## hexagonal ScNaO2 in P63/mmc, No. 194
PBEsol results
conventional cell volume (Z = 2): 93.72 Å³